Crystal; Case; Method; Calculated paramagnetic bandgap Eg in the dynamical mean-field theory optics calculation [eV]; DMFT-calculated reflectivity R at λ = 633 nm [%]; Absorption coefficient at a wavelength of 633 nm from dynamical mean-field theory [per μm]; Photon energy at which an insulator's DMFT absorption coefficient reaches 5 μm⁻¹ [eV]; α_sol (200 nm film, DMFT) [%]; experiment
hematite (diiron trioxide); double counting: following, bands: pbesol, kelvin: 600, wavelength: 633; PBEsol+DMFT at 600 K with no U on the anions; 2.7; 11; 0.0; 3.2; 7; Fe2O3 (α, R-3c): band gap = 2.2 eV (pure)